Simulation summary

Compound  Space group  Functional  Result
ZrRhCuGa  F-43m  r2SCAN meta-GGA  Zr 4d PDOS per atom integrated over occupied states 3.1; occupied Zr 4d band center relative to the Fermi level -2.74 eV; Rh 4d PDOS per atom integrated over occupied states 8.3; occupied Rh 4d band center relative to the Fermi level -2.76 eV; Cu 3d PDOS per atom integrated over occupied states 9.7; occupied Cu 3d band center relative to the Fermi level -3.45 eV
hexagonal HgPdLa  P6̄2m, no. 189  r2SCAN meta-GGA  spectral position of the reflectivity minimum 460 nm; dip reflectance 38 %
monoclinic C₄H₁₂Cl₄S₂Zr  Cc, no. 9  r²SCAN+rVV10  EFG tensor eigenvalue V_zz for Zr 6.13 ×10²¹ V/m²; η of the EFG at Zr 0.43; Zr NQCC (absolute value) 26.1 MHz; highest nuclear quadrupole resonance frequency of zirconium 7.56 MHz
monoclinic C₄H₄CuN₂O₄Re  P2₁/c, no. 14  HSE06 hybrid DFT  computed band gap 2.3 eV